Simulation summary

Task: estimate the PBE result for Zr4CdAlC2 in P-6m2.
Answer: volume of the conventional unit cell (Z = 1) 143.5 Å³ and volume per atom 17.94 Å³

Q: What does vdW-DF-C09 give for orthorhombic SnAu in Pnma (remark: doubtful: it relaxed to a cell whose proportions differ from the given one's by over 8%)?
A: The volume of the conventional unit cell (8 atoms) is 173.6 Å³.

Q: What does PBEsol give for orthorhombic Mo2Ti2C3N in Cmmm?
A: The volume of the conventional unit cell (Z = 2) is 159.2 Å³ and the volume per atom is 9.947 Å³.

Task: estimate the r²SCAN result for orthorhombic MoNb4Hf in Pmma.
Answer: volume of the conventional unit cell (12 atoms) 218.0 Å³

Task: estimate the revPBE+D3 result for cubic V4GaS8 in F-43m.
Answer: volume of the conventional unit cell 846.6 Å³ and number of formula units Z 4

Q: What does PBEsol give for tetragonal ZnLaCa in I4mm?
A: The volume of the conventional unit cell is 173.7 Å³ and the number of formula units Z is 2.

Q: What does PBEsol give for trigonal Al5InP6 in P3m1?
A: The volume of the conventional unit cell is 254.8 Å³, the number of formula units Z is 1 and the volume per atom is 21.23 Å³.

Task: estimate the SevenNet-l3i5 (machine-learned potential) result for Pt4NiCu5 in C2/m.
Answer: volume of the conventional unit cell 265.8 Å³ and number of formula units Z 2

Task: estimate the r²SCAN+rVV10 result for cubic RhCs2Cl6 in Fm-3m.
Answer: volume of the conventional unit cell 1031 Å³ and number of atoms in the cell 36

Q: What does HSE06+D3 give for orthorhombic ZnCdBaAs2 in Pnma?
A: The volume of the conventional unit cell (20 atoms) is 478.0 Å³.

Q: What does r²SCAN+U+rVV10 give for PdCrF6 in P-1?
A: The volume of the conventional unit cell (Z = 1) is 93.04 Å³.

Task: estimate the PBEsol result for tetragonal Mg4SrGe3 in P4/mmm.
Answer: volume of the conventional unit cell 178.9 Å³ and number of atoms in the cell 8

Q: What does SevenNet-0 (machine-learned potential) give for tetragonal MgLiAsO4 in I-4?
A: The volume of the conventional unit cell is 192.2 Å³ and the number of atoms in the cell is 14.

Q: What does MS0 give for tetragonal Zn4CsSb2As in P4/mmm?
A: The volume of the conventional unit cell is 211.8 Å³ and the number of formula units Z is 1.

Q: What does r²SCAN give for rhombohedral GaBAs2 in R-3m?
A: The volume of the conventional unit cell (hexagonal axes) is 186.8 Å³ and the number of atoms in the cell is 12.

Q: What does r²SCAN give for rhombohedral BaGe2NbN5 in R3m?
A: The volume of the conventional unit cell (hexagonal axes, 54 atoms) is 724.7 Å³.

Task: estimate the modified Tersoff (force field) result for BC8 Si.
Answer: volume of the conventional unit cell (16 atoms) 289.8 Å³ and volume per atom 18.11 Å³

Task: estimate the r²SCAN result for trigonal Cs3As2I9 in P-3m1.
Answer: volume of the conventional unit cell (Z = 1) 611.6 Å³

Q: What does PBE+U give for orthorhombic FeOCl in Pmmn?
A: The volume of the conventional unit cell (Z = 2) is 115.0 Å³.

Task: estimate the PBE result for ScHfPt in Fddd.
Answer: volume of the conventional unit cell (48 atoms) 978.2 Å³ and volume per atom 20.38 Å³

Task: estimate the LDA result for hexagonal SnSe in P6_3mc.
Answer: volume of the conventional unit cell 127.0 Å³ and number of formula units Z 2

Q: What does PBEsol give for YSc2N3 in P-3m1?
A: The volume of the conventional unit cell (6 atoms) is 73.01 Å³.

Task: estimate the r²SCAN result for 3R-AgScO2.
Answer: volume of the conventional unit cell (hexagonal axes, Z = 3) 166.4 Å³ and volume per atom 13.87 Å³

Q: What does PBEsol give for La2Ni3Pd3Au in Cm?
A: The volume of the conventional unit cell (18 atoms) is 302.8 Å³ and the volume per atom is 16.82 Å³.